When ZrMnCu4 [F-43m] is calculated with LDA, the cell volume V (24 atoms) is 308.0 Å³.

When Co2PtNi5 [P4/mmm] is calculated with EAM (force field), the cell volume V is 89.88 Å³, the number of formula units Z is 1 and the volume per atom is 11.23 Å³.

We ran LDA on Na2ZrCl6 [R-3] and found that its cell volume V (hexagonal axes) is 639.2 Å³ and its number of formula units Z is 3.

We ran r2SCAN+D3(BJ) on In2SSe2 [C2/m] and found that its cell volume V (Z = 4) is 499.4 Å³.

When KOs2S6 [Fd-3m] is calculated with PBE, the cell volume V (Z = 8) is 1733 Å³.

We ran LDA on HfTi2 [C2/m] and found that its cell volume V is 212.3 Å³, its number of formula units Z is 4 and its volume per atom is 17.69 Å³.

When Np2TaRh9 [P-3m1] is calculated with r²SCAN (remark: doubtful), the cell volume V (Z = 1) is 187.3 Å³.

When Sn2SiGeO8 [Pmmm] is calculated with r²SCAN, the cell volume V is 125.2 Å³ and the number of formula units Z is 1.

When Sr2TmSbO6 [P21/c] is calculated with r²SCAN, the cell volume V is 275.2 Å³ and the number of formula units Z is 2.

When ScHgH [P4/nmm] is calculated with PBEsol, the cell volume V (6 atoms) is 87.54 Å³.

When ZrTi3O8 [P-4m2] is calculated with rigid-ion Morse (force field), the cell volume V (12 atoms) is 146.6 Å³.

When TaRh2 [Cmcm] is calculated with PET-OMat-S (machine-learned potential), the cell volume V (Z = 4) is 183.5 Å³ and the volume per atom is 15.29 Å³.

When SbNbO4 [P-4m2] is calculated with MACE-MPA-0 (machine-learned potential), the cell volume V (6 atoms) is 73.67 Å³.

When Sc2ZrCu4Si4 [Immm] is calculated with r²SCAN, the cell volume V is 326.0 Å³ and the number of formula units Z is 2.

When rutile GeO2 [P42/mnm] is calculated with PET-OMat-S (machine-learned potential), the cell volume V (6 atoms) is 58.56 Å³ and the volume per atom is 9.759 Å³.

When La7LuInAl7O24 [P1] is calculated with r²SCAN, the cell volume V (Z = 1) is 448.8 Å³.